Compound  Space group  Method  Remark  Result
ZnZr2NiIn  Cmmm, #65  PET-OMat-S (machine-learned potential)  -  unit cell volume 368.6 Å³; number of atoms in the cell 20
SrCrCoPdP3  Pbcm, #57  DFT (r2SCAN)  -  unit cell volume 477.4 Å³; number of atoms in the cell 28
TaNbCN  R3m, #160  PET-MAD-S 1.6 (machine-learned potential)  -  unit-cell volume (hexagonal axes, 12 atoms) 133.6 Å³
Pb2(VO)3(SeO3)5  Pnma  DFT (r2SCAN)  -  unit cell volume (112 atoms) 1653 Å³; volume per atom 14.76 Å³
TiVW2  P4/mmm, #123  DFT (PBEsol)  -  unit cell volume (4 atoms) 59.35 Å³
SnPt3Se8  P-3m1, #164  GFN1-xTB (tight binding)  doubtful: it relaxed to a cell whose proportions differ from the given one's by over 8%  volume of the unit cell (Z = 1) 228.4 Å³
NaNbS2  P6_3/mmc, #194  DFT (r2SCAN)  -  conventional cell volume (8 atoms) 143.8 Å³
HfMoO5  Pm, #6  SCAN  -  unit cell volume 178.1 Å³; number of formula units Z 2; volume per atom 12.72 Å³
VRuNiAu  Pmmm, #47  DFT (PBEsol)  -  unit cell volume 52.96 Å³; number of atoms in the cell 4
Ga3B2NSb4  R3m  hybrid DFT (HSE06)  -  unit cell volume (hexagonal axes, Z = 3) 618.8 Å³
LaPt2Si  R-3m, #166  vdW-DF2  -  cell volume V (hexagonal axes, 12 atoms) 268.1 Å³
Nb3Ti4Ge4  Immm  DFT (r2SCAN)  -  cell volume V (Z = 2) 370.4 Å³
W5Si2  P4/nmm  DFT (r2SCAN)  -  unit cell volume 415.0 Å³; number of atoms in the cell 28
LaMn2Ni4  P6_3/mmc, #194  DFT (r2SCAN)  -  cell volume 413.8 Å³; number of atoms in the cell 28
Rh2Mg2Sn  P-3m1, #164  hybrid DFT (HSE06)  -  cell volume 91.24 Å³; number of formula units Z 1
GeReF8  Amm2, #38  r2SCAN+rVV10  -  cell volume 239.4 Å³; number of formula units Z 2
In2NAs  R3m, #160  PET-MAD-S 1.6 (machine-learned potential)  -  unit-cell volume (hexagonal axes) 257.3 Å³; number of formula units Z 3; volume per atom 21.45 Å³
Ru5Pb3  Cmmm, #65  PET-OMat-S (machine-learned potential)  -  cell volume V (16 atoms) 279.6 Å³
Ni5GeGa  P4/mmm, #123  PET-OMat-S (machine-learned potential)  -  conventional cell volume (7 atoms) 86.62 Å³
Cs5Ru2O9  C2221  DFT (r2SCAN)  -  unit cell volume (64 atoms) 1599 Å³; volume per atom 24.98 Å³
Y3Rh  Pnma, #62  DFT (r2SCAN)  -  volume of the unit cell 436.2 Å³; number of formula units Z 4
silver  Im-3m, #229  DFT (r2SCAN)  -  unit cell volume (2 atoms) 34.86 Å³
sodium tetrasulfide  I-42d, #122  DFT (r2SCAN)  -  unit cell volume 1085 Å³; number of atoms in the cell 48; volume per atom 22.60 Å³
Cs2SrCaAs2  P-4m2  rev-vdW-DF2  -  unit-cell volume (6 atoms) 238.1 Å³